DFT results

1. Ca3Ga8Al3 (space group Immm): r2SCAN mean atoms-in-molecules (AIM) charge on Ca 1.33 e, mean atoms-in-molecules (AIM) charge on Ga -0.67 e, mean atoms-in-molecules (AIM) charge on Al 0.45 e
2. monoclinic strontium iron fluoride (Sr2FeF7) (space group P2_1/c, No. 14): r²SCAN+U electron DOS effective mass 50 m_e, N_C (300 K) 8.8e+21 cm^-3, spacing of the two lowest conduction bands in the spin channel of the CBM 0.00 eV, hole density-of-states effective mass 26 m_e, N_v at 300 K 3.4e+21 cm^-3, energy offset ΔE to the next same-spin valence band 0.00 eV